NaZnSO4F (#15), p-type carriers by r2SCAN with spin–orbit coupling -> Seebeck coefficient at 900 K (doping 1e+18 per cm³) 852 μV/K, Seebeck coefficient at 900 K (doping 1e+19 per cm³) 654 μV/K, Seebeck coefficient at 900 K (doping 1e+20 per cm³) 456 μV/K, Seebeck coefficient at 900 K (doping 1e+21 per cm³) 257 μV/K
Ga0.875In0.125As/ZnS0.625Se0.125Te0.25 interface on GaAs(110) by HSE06 with spin–orbit coupling -> hole barrier from the first layer into the second 0.774 eV, calculated first layer's gap 1.108 eV, calculated second layer's gap 2.091 eV
Ba2SrTaO6 (C2/m) by DFT-r2SCAN -> states at the Fermi level per eV per atom of its element (Ba 5d) 0.083, states at the Fermi level per eV per atom of its element (Sr 4d) 0.047, states at the Fermi level per eV per atom of its element (Ta 5d) 0.009, states at the Fermi level per eV per atom of its element (O 2p) 1.00
InIr3Sc4 (#123) by DFT-r2SCAN -> quadrupole coupling size (In) 34.4 MHz, highest NQR line (In) 5.74 MHz
Cu2AcLa3O8 (#99) by r2SCAN+U -> electrons per atom (filled shells, Ac 6d) 1.2, band centre from the valence band top (filled shells, Ac 6d) -2.02 eV, electrons per atom (filled shells, Ac 5f) 0.5, band centre from the valence band top (filled shells, Ac 5f) -1.41 eV, electrons per atom (filled shells, O 2p) 4.8, band centre from the valence band top (filled shells, O 2p) -1.58 eV
Ba3CaSn2 (Ibam), at 300 K by DFT-r2SCAN -> lattice thermal conductivity 0.96 W/(m K), isotopically pure lattice thermal conductivity 0.97 W/(m K), lattice thermal conductivity in 100 nm grains 0.72 W/(m K), lattice thermal diffusivity 1.0 mm²/s, isochoric heat capacity 0.95 MJ/(m³ K), heat capacity weighted anharmonic linewidth percent of frequency 2.7
VCaSiO5 (#15) by r2SCAN+U -> hole mass (at 7° from the normal to the bc plane) 2.1 m_e, hole mass (along b) 16 m_e, hole mass (at 7° from c) 19 m_e
Mg2TeSe (Cm) by r2SCAN and r2SCAN+rVV10 (remark: signs depend on the cell's orientation) -> ions' part of the Pockels coefficient (r23) -0.39 pm/V, ions' part of the Pockels coefficient (r42) -0.49 pm/V, ions' part of the Pockels coefficient (r11) 0.66 pm/V, ions' part of the Pockels coefficient (r31) -0.33 pm/V, ions' part of the Pockels coefficient (r53) -0.35 pm/V, ions' part of the Pockels coefficient (r21) -0.18 pm/V
Mg6Sb5 (#167) by r2SCAN+rVV10 -> field gradient Vzz (Mg) -0.95 ×10²¹ V/m², field gradient's asymmetry (Mg) 0.54, quadrupole coupling size (Mg) 4.58 MHz, highest NQR line (Mg) 1.31 MHz
half-Heusler SnPtTi (#216) by DFT-r2SCAN (remark: signs depend on the cell's orientation) -> piezoelectric stress coefficient (e14) -0.52 C/m²
amorphous tantalum strontium oxide (Ta0.68Sr0.32O2.02) by r2SCAN+rVV10 (remark: a learned potential made the glass) -> density 6.942 g/cm³, Young's modulus 75.452 GPa, mean coordination of the cations 6.258, mean bond length 2.209 Å, formation energy -3.186 eV/atom
Zr2TaC2 (C2/c) by DFT-r2SCAN -> permittivity at 633 nm (ε1) 3.8, permittivity at 633 nm (ε2) 15
NbRhO4 (#12) by DFT-r2SCAN -> energy above hull 55 meV/atom, cohesive energy 5.90 eV/atom, density 5.52 g/cm³
Ti3O4 (#42) by r2SCAN+U -> elastic constant (C44) 63.7 GPa, elastic constant (C55) 180 GPa, elastic constant (C66) 89.0 GPa
W3NbSe4Te4 (#6), neutral point defect V_Te (site 2 of 4), pure-element reservoirs, 24-atom supercell by OFR2 (remark: doubtful: it includes the strain energy of another functional's geometry) -> formation energy 2.78 eV
ZnPd3B (#65) by DFT-r2SCAN -> resistivity times mean free path along worst axis 19.8 ×10⁻¹⁶ Ω m²